Formula & Functional & Remark & Result \\
\hline
P63/mmc Pt2B(0001) on F-43m AlSb(111)A, fit 2 & r2SCAN+rVV10 & this method failed a lab check: work of separation & work of separation 2.06 J m-2 \\
R-3m RbNdO2(0001) on P42/mnm SnO2(100) & r2SCAN+rVV10 & - & work of separation 0.540 J m-2; minimum atom–atom distance between film and substrate 2.96 angstrom; interface dipole -3.95 eV \\
tetragonal NbAs (101) on tetragonal LuPO$_{4}$ (100) & r2SCAN+rVV10 & this method failed a lab check: work of separation & work of separation 1.22 J m-2 \\
fcc Cu (110) on pyrite-type PtAs$_{2}$ (110) & r2SCAN+rVV10 & this method failed a lab check: work of separation & work of separation 2.50 J m-2 \\
cubic RuSi (110) on cubic OsSi (110), coincidence cell 2 & r2SCAN+rVV10 & - & work of separation 5.50 J m-2; minimum atom–atom distance between film and substrate 2.37 angstrom; interface dipole -0.231 eV \\
tetragonal Mo$_{2}$B (001) on cubic GaP (100) & r2SCAN+rVV10 & this method failed a lab check: work of separation & work of separation 3.73 J m-2 \\
tetragonal TiAl (110) on tetragonal SnF$_{4}$ (001) & r2SCAN+rVV10 & this method failed a lab check: work of separation & work of separation 3.52 J m-2 \\
P63mc CuI(0001)A on R-3c Al2O3(0001), fit 2 & r2SCAN+rVV10 & - & work of separation 0.580 J m-2; minimum atom–atom distance between film and substrate 2.09 angstrom; interface dipole 0.971 eV \\
orthorhombic TiSi (001) on monoclinic Bi$_{2}$O$_{3}$ (11$\bar{1}$) & r2SCAN+rVV10 & this method failed a lab check: work of separation & work of separation 1.58 J m-2 \\
orthorhombic SnS (100) on cubic InSb (111)A & r2SCAN+rVV10 & - & work of separation 0.41 J m-2; minimum atom–atom distance between film and substrate 3.13 angstrom \\
In(101) on Mo-ended SrMoO3(001) (cubic perovskite structure) & r2SCAN+rVV10 & - & work of separation 1.14 J m-2; work of adhesion (limited to the metal's work of cohesion) 1.03 J m-2; contact angle 0 degrees; separation between the metal and substrate slabs 2.47 angstrom \\
rhombohedral B$_{6}$P (01$\bar{1}$2) on monoclinic V$_{2}$O$_{5}$ (001) & r2SCAN+rVV10 & - & work of separation 2.14 J m-2; minimum atom–atom distance between film and substrate 1.36 angstrom; interface dipole -2.48 eV \\
Fm-3m ZrO2(111) on Fm-3m Mg2Sn(111) & r2SCAN+rVV10 & - & work of separation 0.75 J m-2; minimum atom–atom distance between film and substrate 2.00 angstrom; interface dipole -0.12 eV \\
Au(111) on LaInO3(100) (orthorhombic perovskite structure) & r2SCAN+rVV10 & this method failed a lab check: a work of adhesion's change between two substrates & work of separation 0.960 J m-2; work of adhesion (limited to the metal's work of cohesion) 0.964 J m-2; contact angle 102 degrees \\
Fm-3m CaO(100) on P42/mnm SnO2(100) & r2SCAN+rVV10 & - & work of separation 0.525 J m-2; minimum atom–atom distance between film and substrate 2.61 angstrom; interface dipole -1.54 eV \\
Pm-3m ScAl3(100) on Fd-3m PrMg2(100) & r2SCAN+rVV10 & - & work of separation 2.06 J m-2; minimum atom–atom distance between film and substrate 2.88 angstrom; contact potential V$_{c}$ 1.41 eV \\
Pd (111)/Sn-terminated CaSnO$_{3}$ (010) (orthorhombic perovskite type) & r2SCAN+rVV10 & this method failed a lab check: a work of adhesion's change between two substrates & work of separation 1.89 J m-2; work of adhesion (limited to the metal's work of cohesion) 1.89 J m-2; contact angle 89.9 degrees \\
I-42d AgAlTe2(101) on I4/mmm Bi2O2Te(101) & r2SCAN+rVV10 & - & work of separation 0.63 J m-2; minimum atom–atom distance between film and substrate 1.73 angstrom; interface dipole 1.58 eV \\
cubic ZnSe (100) on defect chalcopyrite ZnAl$_{2}$Se$_{4}$ (100) & r2SCAN+rVV10 & - & work of separation 1.68 J m-2; minimum atom–atom distance between film and substrate 2.34 angstrom; interface dipole 0.391 eV \\
hexagonal WSe$_{2}$ (0001) on hexagonal TlInS$_{2}$ (0001) & r2SCAN+rVV10 & - & work of separation 0.21 J m-2; minimum atom–atom distance between film and substrate 3.49 angstrom; interface dipole 0.00 eV \\
MAX-phase Ti$_{2}$GaN (10$\bar{1}$0) on rock-salt NdTe (100) & r2SCAN+rVV10 & - & work of separation 0.95 J m-2; minimum atom–atom distance between film and substrate 2.61 angstrom; contact potential V$_{c}$ 0.82 eV \\
fcc Au (111) on cubic YZn (110), coincidence cell 3 & r2SCAN+rVV10 & - & work of separation 2.99 J m-2; minimum atom–atom distance between film and substrate 2.54 angstrom; contact potential V$_{c}$ 1.48 eV \\
Pnma BaCu2Se2(101) on R-3m Bi2Te2Se(0001) & r2SCAN+rVV10 & - & work of separation 0.362 J m-2; minimum atom–atom distance between film and substrate 2.72 angstrom \\
Cr (110)/ZnGa$_{2}$O$_{4}$ (001) (spinel type) & r2SCAN+rVV10 & this method failed a lab check: a work of adhesion's change between two substrates & work of separation 1.87 J m-2; work of adhesion (limited to the metal's work of cohesion) 1.87 J m-2; contact angle 114 degrees \\
tetragonal Ni$_{2}$B (101) on cubic CaS (100) & r2SCAN+rVV10 & this method failed a lab check: work of separation & work of separation 1.49 J m-2 \\
hexagonal Pt$_{2}$B (0001) on CsCl-type NdHg (110) & r2SCAN+rVV10 & - & work of separation 3.29 J m-2; minimum atom–atom distance between film and substrate 2.73 angstrom; contact potential V$_{c}$ 1.92 eV \\
orthorhombic BaTiO$_{3}$ (100) on hexagonal WSe$_{2}$ (0001) & r2SCAN+rVV10 & - & work of separation 0.51 J m-2; minimum atom–atom distance between film and substrate 2.97 angstrom \\
rhombohedral Sb (0001) on cubic K$_{2}$Se (110) & r2SCAN+rVV10 & this method failed a lab check: work of separation & work of separation 0.35 J m-2 \\
tetragonal ZrO$_{2}$ (001) on cubic GaAs (100) & r2SCAN+rVV10 & - & work of separation 0.48 J m-2; minimum atom–atom distance between film and substrate 1.97 angstrom; interface dipole -0.48 eV \\
Pm-3m LaMg(110) on P63/mmc YCuO2(11-20) & r2SCAN+rVV10 & this method failed a lab check: work of separation & work of separation 1.57 J m-2 \\
Pm-3n Nb3Ge(100) on P4/mbm Hf3Ge2(100) & r2SCAN+rVV10 & - & work of separation 4.10 J m-2; minimum atom–atom distance between film and substrate 2.58 angstrom; contact potential V$_{c}$ 0.261 eV \\
tetragonal Nb$_{3}$B$_{2}$ (100) on cubic CsBr (110) & r2SCAN+rVV10 & this method failed a lab check: work of separation & work of separation 0.93 J m-2 \\